Ba₂PdAu₄Ge₃ [P4̄m2, No. 115] by r²SCAN => magnitude of the Pd quadrupole coupling constant 69.0 MHz, highest zero-field quadrupole resonance frequency of the Pd nuclei 20.7 MHz
CaRhPdGe2 [I-4m2] by r²SCAN => magnitude of the Ge quadrupole coupling constant 17.8 MHz, highest zero-field quadrupole resonance frequency of the Ge nuclei 2.79 MHz
CaAu₆In [Amm2, No. 38] by r²SCAN => magnitude of the In quadrupole coupling constant 129 MHz, highest zero-field quadrupole resonance frequency of the In nuclei 20.4 MHz
SrMgAsBr [R-3m] by r2SCAN+rVV10 => magnitude of the Mg quadrupole coupling constant 0.311 MHz, highest zero-field quadrupole resonance frequency of the Mg nuclei 0.093 MHz, electric field gradient (EFG) Vzz at arsenic nuclei -0.83 ×10²¹ V/m², As quadrupolar asymmetry parameter ηQ 0.00, magnitude of the As quadrupole coupling constant 6.21 MHz, highest zero-field quadrupole resonance frequency of the As nuclei 3.10 MHz
Cs₂GeP₂ [Ibam, No. 72] by r2SCAN+rVV10 => magnitude of the Ge quadrupole coupling constant 7.78 MHz, highest zero-field quadrupole resonance frequency of the Ge nuclei 1.28 MHz, electric field gradient (EFG) Vzz at phosphorus nuclei -8.62 ×10²¹ V/m², P quadrupolar asymmetry parameter ηQ 0.89
Ca₂VPt₃Si₄ [P4̄m2, No. 115] by r²SCAN => magnitude of the V quadrupole coupling constant 1.92 MHz, highest zero-field quadrupole resonance frequency of the V nuclei 0.412 MHz
MnCuAu₂ [P4/mmm, No. 123] by r²SCAN => magnitude of the Cu quadrupole coupling constant 4.69 MHz, highest zero-field quadrupole resonance frequency of the Cu nuclei 2.35 MHz
RbCrVI6 [P312] by r2SCAN+U+rVV10 => magnitude of the Cr quadrupole coupling constant 0.847 MHz, highest zero-field quadrupole resonance frequency of the Cr nuclei 0.424 MHz, electric field gradient (EFG) Vzz at vanadium nuclei 0.30 ×10²¹ V/m², V quadrupolar asymmetry parameter ηQ 0.00, magnitude of the V quadrupole coupling constant 0.374 MHz, highest zero-field quadrupole resonance frequency of the V nuclei 0.080 MHz